DFT results

Crystal & Space group & Functional & Remark & E$_{form}$ [eV atom⁻¹] \\
\hline
ordered MgS$_{0.25}$Se$_{0.25}$Te$_{0.5}$ & P3m1 & LDA & - & -1.1 \\
Ag$_2$Ga$_5$ & R$\bar{3}$m & r²SCAN & - & 0.2 \\
Zr$_3$PtPdNiAl$_3$ & P$\bar{6}$2c & LDA & doubtful: it includes the strain energy of another functional's geometry & -0.8 \\
V$_2$CoNi & P4/mmm & r²SCAN & - & -0.1 \\
Y$_2$Ge$_2$Te$_7$ & C2/m & r²SCAN & doubtful: it relaxed to a cell whose proportions differ from the given one's by over 8% & -0.6 \\
CaFe2P2 & I4/mmm & r²SCAN & - & -0.8 \\
Mo$_2$Ga$_2$Al$_7$ & C2/m & r²SCAN & - & -0.2 \\
K3Ba2OsO6 & C2/m & r²SCAN & - & -1.9 \\
V$_2$Pd$_9$Ga & P4/mmm & r²SCAN & - & -0.4 \\
LiCeBi2 & P4/nmm & r2SCAN+rVV10 & - & -0.8 \\
ordered Mg$_{0.75}$Hg$_{0.25}$Te & P$\bar{4}$3m & r²SCAN & - & -0.8 \\
BaPt$_2$Al$_2$ & I4/mmm & r²SCAN & - & -1.0 \\